First-principles data

compound & space group & case & method & calculated band-gap energy [eV] \\
\hline
tetragonal BaLa$_{3}$Pd & I4mm, No. 107 & in the BaSr$_{3}$Pd lattice & DFT-HSE06 & 0.0 \\
monoclinic ordered Cs$_{2}$Sn$_{0.5}$Si$_{0.5}$Se$_{3}$ & Cm, No. 8 & - & DFT-HSE06 & 2.8 \\
tetragonal BeZnTe$_{2}$ & P$\bar{4}$m2, No. 115 & +1.5% (001) biaxial strain, out-of-plane dimension fixed & HSE06@PBE & 2.5 \\
B2 PdAl & - & biaxially strained by +2.4% in the (001) plane & HISS & 0.0 \\
cubic Mo$_{6}$AgNi & Pm$\bar{3}$, No. 200 & - & rev-vdW-DF2 & 0.0 \\
cubic Rb$_{2}$LiGaF$_{6}$ & Fm$\bar{3}$m, No. 225 & - & DFT-r2SCAN & 7.3 \\
trigonal ordered Hf$_{0.75}$Zr$_{0.25}$Se$_{0.75}$Te$_{1.25}$ & P3m1, No. 156 & - & N12-SX & 0.0 \\
Ru5Ni & P-6m2 & +2.4% uniaxial strain along [1-100] & DFT-PBEsol & 0.0 \\